- VIr2Pd (space group Ama2): DFT-r2SCAN density of electronic states at ε$_{F}$ 0.69 per eV per atom
- ClLa$_{3}$N$_{2}$ (space group P6$_{3}$/mmc, No. 194): DFT-r2SCAN density of electronic states at ε$_{F}$ 0.41 per eV per atom
- Ti2V3C4 (space group C2/m): DFT-r2SCAN density of electronic states at ε$_{F}$ 0.42 per eV per atom
- AlCoFe$_{14}$ (space group Cmmm, No. 65): DFT-r2SCAN density of electronic states at ε$_{F}$ 0.48 per eV per atom
- Ga$_{20}$Ni$_{11}$U$_{4}$ (space group C2/m, No. 12): DFT-r2SCAN density of electronic states at ε$_{F}$ 0.46 per eV per atom
- RuSnY (space group P-62m, No. 189): DFT-r2SCAN density of electronic states at ε$_{F}$ 0.64 per eV per atom
- CoPt2Se6 (space group C2/m): r²SCAN+rVV10 density of electronic states at ε$_{F}$ 0.34 per eV per atom
- Ba$_{6}$Bi$_{2}$PTe (space group P2$_{1}$/c, No. 14): r²SCAN+rVV10 density of electronic states at ε$_{F}$ 0.29 per eV per atom
- SrZnIn6 (space group P4/mmm): DFT-r2SCAN density of electronic states at ε$_{F}$ 0.28 per eV per atom
- CaInRh$_{4}$ (space group F-43m, No. 216): DFT-r2SCAN density of electronic states at ε$_{F}$ 0.72 per eV per atom
- LaMg5Ag2 (space group Immm): DFT-r2SCAN density of electronic states at ε$_{F}$ 0.56 per eV per atom
- La$_{4}$RhSi (space group C2/c, No. 15): DFT-r2SCAN density of electronic states at ε$_{F}$ 0.74 per eV per atom